Formula & Symmetry & Method & E$_{hull}$ [meV/atom] & Cohesive energy [eV per atom] & DOS at the Fermi level [per eV per atom] & Unrenormalized Sommerfeld coefficient γ$_{0}$ [mJ/(mol K²)] & Crystallographic density D$_{x}$ [g/cc] \\
\hline
intermetallic Mg$_{11}$In$_{13}$ & Cmmm, no. 65 & r²SCAN & 5 & 2.21 & 0.36 & 20.4 & 5.29 \\